Simulation summary

[HSE06] Cu2HgSiSe2S2 (No. 42), V_Se center: (+2/0) CTL above the VBM = 0.20 eV, (+2/0) CTL below the CBM = 1.12 eV, (0/-1) CTL above the VBM = 1.25 eV, (0/-1) CTL below the CBM = 0.06 eV
[r2SCAN] Sc7Ni2S2 (No. 44): shear modulus = 45.8 GPa, Young's modulus = 117 GPa, Poisson's ratio = 0.28, crystallographic density Dx = 4.01 g/cm³, inverse volume compressibility = 87.5 GPa, universal elastic anisotropy (AU) = 0.21
[vdW-DF3-opt2] La2AsBr2 (R-3m): crystallographic density Dx = 5.34 g/cm³, decomposition energy (negative if stable) = -12 meV per atom, D(EF) = 0.36 per eV per atom
[PET-OMat-S (machine-learned potential)] HfZrCoNi (Amm2), +1% biaxial strain in the (001) plane: lowest optical-branch frequency at the BZ center (negative for an imaginary mode) = 110.7 cm^-1
[r2SCAN] Tl3Mn3VS8 (No. 166): Js = 0.47 T, spin polarisation at the Fermi level = 100 %
[r²SCAN+SOC] LiBiO2 (No. 72), holes: thermopower at 300 K for a doping level of 1e+18 cm⁻³ = 620 μV K⁻¹, thermopower at 300 K for a doping level of 1e+19 cm⁻³ = 422 μV K⁻¹, thermopower at 300 K for a doping level of 1e+20 cm⁻³ = 224 μV K⁻¹, thermopower at 300 K for a doping level of 1e+21 cm⁻³ = 49 μV K⁻¹
[r2SCAN] Sc4MgRh2 (R-3m): wavelength of the dip in reflectivity = 500 nm, reflectivity at the dip wavelength = 36 %
[r²SCAN+rVV10] Cu2HgSnTe2S2 (No. 42): K/G = 3.05, longitudinal sound velocity = 3.68 km/s, sound velocity vT (shear mode) = 1.76 km/s, mean sound velocity vm = 1.98 km/s, Debye characteristic temperature = 201 K, minimal lattice thermal conductivity (k_min) = 0.47 W/(m·K)
[r2SCAN] InGa3Sb3As (No. 25), +1.5% axial strain in the [100] direction: lowest optical-branch frequency at the BZ center (negative for an imaginary mode) = 44.35 cm^-1
[r2SCAN] Fe2NiP (I-4): site-projected magnetic moment of P = -0.06 μ_B
[r2SCAN] Sc3CuAu2Zn3 (P-62m): Im ε_inter at ħω = 0.5 eV = 68, Im ε_inter at ħω = 0.75 eV = 45, Im ε_inter at ħω = 1 eV = 33, Im ε_inter at ħω = 1.25 eV = 20, Im ε_inter at ħω = 1.5 eV = 22, Im ε_inter at ħω = 2 eV = 19
[r2SCAN] YHf2NiCu2Al3 (No. 38): incompressibility = 124 GPa